Crystal, Space group, System, Functional, Remark, Result, lab value
La2CoTiO6, C2/m, -, r²SCAN+U, -, average volume per atom 12.3 Å³/atom, -
strontium rhodium arsenide Sr2RhAs, "Cmcm, no. 63", -, DFT-r2SCAN, -, total magnetic moment per atom 0.00 μB per atom, -
strontium zinc phosphide SrZn2P2, "P-3m1, no. 164", -, Boltzmann equation in r²SCAN, -, "orientation-averaged phonon thermal conductivity at 300 K from r²SCAN Boltzmann transport calculations 7.93 W m-1 K-1; lattice contribution to the thermal conductivity κ_lat (300 K, 50 nm grains, r2SCAN) 3.9 W m-1 K-1", -
barium iodide, "P4/nmm, no. 129", -, DFT-HSE06, -, formation energy per atom -1.97 eV per atom, BaI2 (Pnma): formation enthalpy = -605 kJ/mol (298 K)
LaSn2Pb intermetallic, "P4/mmm, no. 123", -, DFT-PBEsol, -, "G_Hill 29.10 GPa; isotropic Young's modulus in the Voigt–Reuss–Hill (VRH) scheme 75.09 GPa; largest normal-mode wavenumber at the simulation cell's Brillouin-zone center 139.4 cm⁻¹; energy of mixing ΔE_mix (reference states: LaPb3 and LaSn3, both in space group Pm-3m) 6.842 meV per atom; ν (Hill average) 0.290; polycrystalline longitudinal elastic wave velocity vl 3.341 km/s", -
rutile-type silica, -, uniaxial strain ε = -2% along [110], PET-MAD-S 1.6 (machine-learned potential), -, energy relative to the unstrained structure 5.793 meV per atom; axial stress under uniaxial loading (tensile positive) -12.33 GPa, -
beryllium cobalt nickel germanide BeCoNiGe, "F-43m, no. 216", "(110) face, 7.7 Å thick layer", DFT-PBE, -, total magnetic moment per atom 0.00 μB per atom, -
Ni3Sn4 intermetallic, "C2/m, no. 12", "(110) face, 3.8 Å thick layer", DFT-r2SCAN, -, electronic DOS in a window of about ±0.2 eV centered on the Fermi energy 0.693 states/eV per atom, -
Ag2SiTe3, "Imm2, no. 44", -, DFT-r2SCAN, -, mass density 5.68 g/cm3; atomization energy per atom 2.95 eV per atom; DOS(EF) 0.126 per eV per atom, -
Ba2PCl, "R-3m, no. 166", -, evGW0 from PBE, -, minimum vertical QP gap in eigenvalue-only self-consistent GW with fixed W (evGW0) 2.34 eV, -
lanthanum yttrium gallium oxide LaYGa2O6, "R32, no. 155", -, DFT (LDA), doubtful, hole effective mass (harmonic mean over directions) 1.637 m_0, -
NaSbTe2, "R-3m, no. 166", -, rSCAN, -, formation energy per atom -0.53 eV per atom, -